Simulation summary

Calculations on ZrBi (Cmcm) with r²SCAN yield a free-carrier plasma energy without interband screening of 2.12 eV, a minimum unscreened ħω_p over polarizations of 1.86 eV, a lowest plasmon energy of 16.61 eV, a solar absorptance of an opaque sample of 49 %, a light transmittance τv of a 10 nm layer of 23 % and a width of the energy range where the principal components of Re ε differ in sign of 0.00 eV.

With r²SCAN, we obtain for SrAl₈ (I4/mmm) a free-carrier plasma energy without interband screening of 6.59 eV, a minimum unscreened ħω_p over polarizations of 6.36 eV, a lowest plasmon energy of 14.09 eV, a −ε1/ε2 at 633 nm of 0.88, a solar absorptance of an opaque sample of 19 % and a light transmittance τv of a 10 nm layer of 10 %.

With r2SCAN+rVV10, we obtain for SnIr₂Te₆ (C2/m) a free-carrier plasma energy without interband screening of 2.80 eV, a minimum unscreened ħω_p over polarizations of 2.02 eV, a lowest plasmon energy of 17.97 eV, a solar absorptance of an opaque sample of 51 %, a light transmittance τv of a 10 nm layer of 23 % and a width of the energy range where the principal components of Re ε differ in sign of 0.00 eV.

With r²SCAN, we obtain for CaZn₃ (R3̄m) a free-carrier plasma energy without interband screening of 5.27 eV, a minimum unscreened ħω_p over polarizations of 5.04 eV, a lowest plasmon energy of 11.62 eV, a −ε1/ε2 at 633 nm of 1.4, a solar absorptance of an opaque sample of 26 % and a light transmittance τv of a 10 nm layer of 32 %.